{"formula": "Zr2NiGa3", "sg": "Cm", "xc": "r2SCAN", "colour CIELAB (L*)": 74, "colour CIELAB (a*)": 0.00, "colour CIELAB (b*)": -1, "colour CIELAB (C*)": 1}
{"formula": "Ca3AuAl3Si2", "sg": "P-62m", "xc": "r2SCAN", "colour CIELAB (L*)": 81, "colour CIELAB (a*)": -4, "colour CIELAB (b*)": 4, "colour CIELAB (C*)": 6}